Calculated properties

| Formula | Symmetry | Case | Functional | Remark | Result |
|---|---|---|---|---|---|
| cubic Cu$_{3}$NbS$_{4}$(110)/cubic CaF$_{2}$(110) | - | - | r²SCAN+rVV10 | - | shortest distance across 1.92 Å |
| SrAg$_{2}$Ga$_{2}$ | No. 139 | - | DFT (r2SCAN) | - | bulk modulus 62 GPa |
| KLiAgSbS$_{4}$ | No. 113 | - | DFT (r2SCAN) | - | density 3.39 g/cm³; energy above competing phases -1 meV/atom; cohesive energy 3.22 eV/atom |
| InAsS$_{3}$ | No. 62 | In-on-As antisite defect, in the growth that favours it most | r²SCAN+rVV10 with HSE06 band edges | further charges may be stable | formation energy with Fermi level in mid gap 0.37 eV |
| Mg$_{4}$Ni$_{6}$Ge$_{2}$AsO$_{16}$ | No. 12 | - | DFT (r2SCAN) | - | bulk modulus 176 GPa |
| antiperovskite Ti$_{3}$AlN | - | - | DFT (r2SCAN) | has imaginary modes; without LO-TO splitting | highest zone-center phonon frequency 640 cm⁻¹ |
| amorphous O-La (40 at.% La, balance O) | - | Au at an interstitial site | hybrid DFT (HSE06) | this method failed its lab check; a learned potential made the glass | standard deviation over sites of the transition level above valence band (+3/+2) 0.51 eV; standard deviation over sites of the transition level above valence band (+2/+1) 0.41 eV; standard deviation over sites of the transition level above valence band (+1/0) 0.43 eV; standard deviation over sites of the transition level above valence band (0/-1) 0.34 eV; standard deviation over sites of the transition level above valence band (+3/+1) 0.44 eV; standard deviation over sites of the transition level above valence band (+1/-1) 0.31 eV |
| GaSe$_{2}$ | No. 2 | - | r²SCAN+rVV10 | - | bulk over shear modulus 1.79; longitudinal sound speed 2.80 km/s; transverse sound speed 1.59 km/s; mean sound speed 1.76 km/s; Debye temperature 178 K; minimum lattice thermal conductivity 0.38 W/(m K) |
| ordered ZnSe$_{0.25}$S$_{0.75}$ | No. 215 | S vacancy defect | hybrid DFT (HSE06) | - | transition level above valence band (+2/0) 1.62 eV; transition level below conduction band (+2/0) 1.44 eV; transition level above valence band (0/-1) 2.61 eV; transition level below conduction band (0/-1) 0.45 eV; transition level above valence band (-1/-2) 2.71 eV; transition level below conduction band (-1/-2) 0.35 eV |
| Ni2GeAs | P-6m2 | - | DFT (LDA) | - | net magnetic moment 0.00 μB per atom |
| cobalt monogermanide (CoGe) | No. 62 | -1% biaxial strain in the (010) plane | DFT (r2SCAN) | - | volume 12.8 Å³ per atom |
| BaYCuTe$_{2}$Se | No. 63 | - | r²SCAN+rVV10 shifted to the HSE06 gap | - | refractive index at long wavelengths 2.77; electronic permittivity 7.66; refractive index at 589 nm 3.14; birefringence at long wavelengths 0.053; birefringence at 589 nm 0.130; onset of direct absorption at 1 per μm 1.89 eV |
| Zr$_{4}$ZnGeC$_{2}$ | No. 187 | - | DFT (r2SCAN) | - | width of hyperbolic range 0.00 eV; mean interband ε2 from 800 to 2500 nm 36 |
| Ba5IrAg | C2/c | - | DFT (r2SCAN) | - | mean Bader charge (Ba) 0.76 e; mean Bader charge (Ir) -2.22 e; mean Bader charge (Ag) -1.60 e |
| Rb6Si10O23 | Amm2 | - | r²SCAN shifted to the HSE06 gap | - | refractive index at 589 nm (along a) 1.54; refractive index at 589 nm (along b) 1.55; refractive index at 589 nm (along c) 1.55 |
| SrInBi | No. 156 | - | r²SCAN+rVV10 shifted to the HSE06 gap | - | calculated onset above band gap 0.39 eV; onset of direct absorption at 10 per μm 0.74 eV; direct absorption at 589 nm 44 per μm; efficiency of an ideal solar cell 0.5 μm thick by direct absorption 3.2 % |
| ordered InP$_{0.25}$As$_{0.25}$Sb$_{0.5}$ | No. 121 | - | LAK | doubtful: it includes the strain energy of another functional's geometry | formation energy -0.35 eV per atom |
| BaAg$_{2}$GeTe$_{4}$ | No. 23 | - | r²SCAN+rVV10 | - | formation energy -0.59 eV per atom |
| V$_{4}$MoFe | No. 123 | - | DFT (r2SCAN) | - | mean spins with what they induce (Fe) 1.87 μB |
| Co$_{2}$Rh$_{3}$Ir$_{3}$ | No. 71 | - | DFT (r2SCAN) | - | field gradient Vzz (Co) 3.12 ×10²¹ V/m²; field gradient's asymmetry (Co) 0.01; quadrupole coupling size (Co) 31.6 MHz; highest NQR line (Co) 6.78 MHz |
| K$_{3}$TlNp$_{2}$S$_{6}$ | No. 12 | - | r²SCAN+rVV10 | - | energy above hull 33 meV/atom; cohesive energy 4.37 eV/atom; density 5.00 g/cm³; formation energy with spin-orbit coupling -1.569 eV/atom |
| YInP$_{2}$O$_{8}$ | No. 119 | - | PET-OMAD-S (machine-learned potential) | - | transverse speed of sound in a polycrystal 3.673 km/s; elastic Debye temperature 541.0 K |
| Mg$_{2}$CrN$_{3}$ | No. 36 | - | DFT (r2SCAN) | - | elastic constant (C11) 256 GPa; elastic constant (C12) 117 GPa; elastic constant (C13) 113 GPa; elastic constant (C22) 248 GPa; elastic constant (C23) 122 GPa; elastic constant (C33) 86.6 GPa |
| cubic pyrochlore Ca$_{2}$Nb$_{2}$O$_{7}$(110)/cubic PbS(110) | - | - | r²SCAN+rVV10 | - | work of separation 0.52 J/m²; shortest distance across 2.24 Å; interface dipole -0.99 eV |